Computed values

Within r²SCAN+U, Bi$_{2}$FeGaO$_{6}$ (space group R3) is found to have a mean linear thermal expansion at 300 K in the full quasi-harmonic approximation by r2SCAN+U of 10.9 10⁻⁶/K and a share of the positive part of the expansion at 300 K that modes with a negative Grüneisen parameter cancel, by r2SCAN+U of 6 %.